Calculated properties

- Fm-3m PbS(100) on P63/mmc Al5C3N(0001): r²SCAN+rVV10 with HSE06 band edges VBO (PbS − Al5C3N) 0.22 eV
- SrTiO3(110) covered by SrF2(110): r²SCAN+rVV10 with HSE06 band edges VBO (SrF2 − SrTiO3) -3.26 eV, CBO (SrF2 − SrTiO3) 2.48 eV
- ZrSe2(0001) covered by HfSiO4(101), coincidence cell 2: r²SCAN+rVV10 with HSE06 band edges VBO (HfSiO4 − ZrSe2) -0.868 eV, CBO (HfSiO4 − ZrSe2) 5.58 eV
- Fm-3m RbH(100) on P63/mmc MoSe2(0001): r²SCAN+rVV10 with HSE06 band edges VBO (RbH − MoSe2) 0.479 eV, CBO (RbH − MoSe2) 2.98 eV
- HgCdO2(100) covered by InGaN2(010) [wurtzite (10-10)], coincidence cell 2: r²SCAN+rVV10 with HSE06 band edges VBO (InGaN2 − HgCdO2) 0.330 eV, CBO (InGaN2 − HgCdO2) 0.0738 eV
- LaCuOSe(100) covered by BeO(10-10): r²SCAN+rVV10 with HSE06 band edges VBO (BeO − LaCuOSe) -3.20 eV, CBO (BeO − LaCuOSe) 3.77 eV
- BaWO4(112) covered by Zn3Mo2O9(001): r²SCAN+rVV10 with HSE06 band edges VBO (Zn3Mo2O9 − BaWO4) 1.40 eV, CBO (Zn3Mo2O9 − BaWO4) -0.414 eV
- P-4m2 AlGaAs2(112) [zincblende (110)] on P-4m2 InGaP2(100) [zincblende (110)], fit 4: r²SCAN+rVV10 with dielectric-dependent hybrid r²SCAN band edges (remark: not checked against measurements) VBO (AlGaAs2 − InGaP2) 0.07 eV, CBO (AlGaAs2 − InGaP2) 0.03 eV
- C2/m As2Te3(001) on Fm-3m K2SnCl6(110): r²SCAN+rVV10 with HSE06 band edges VBO (As2Te3 − K2SnCl6) 3.41 eV, CBO (As2Te3 − K2SnCl6) 0.38 eV
- PbS(110) covered by LaLuO3(001): r²SCAN+rVV10 with HSE06 band edges VBO (LaLuO3 − PbS) -1.97 eV, CBO (LaLuO3 − PbS) 4.14 eV
- CaP(10-10) covered by BaO2(001): r²SCAN+rVV10 with HSE06 band edges VBO (BaO2 − CaP) -2.39 eV, CBO (BaO2 − CaP) 0.44 eV
- AgI(110) covered by InGaSb2(100) [zincblende (110)]: HSE06 (remark: not checked against measurements) VBO (InGaSb2 − AgI) 1.18 eV, CBO (InGaSb2 − AgI) -0.98 eV
- GaAs(110) covered by CuInSe2(110): r²SCAN+rVV10 with dielectric-dependent hybrid r²SCAN band edges VBO (CuInSe2 − GaAs) -0.19 eV
- hexagonal CuAlO2(11-20) covered by AlGaN2(100) [wurtzite (11-20)]: r²SCAN+rVV10 with HSE06 band edges VBO (AlGaN2 − CuAlO2) -0.53 eV, CBO (AlGaN2 − CuAlO2) 0.35 eV
- NaHF2(01-12) covered by PtS(101): r²SCAN+rVV10 with HSE06 band edges VBO (PtS − NaHF2) 5.11 eV, CBO (PtS − NaHF2) -2.74 eV
- CaSb2O6(10-12) covered by triclinic HfZrO4(001) [baddeleyite (001)]: r²SCAN+rVV10 with HSE06 band edges VBO (HfZrO4 − CaSb2O6) 0.966 eV, CBO (HfZrO4 − CaSb2O6) 1.53 eV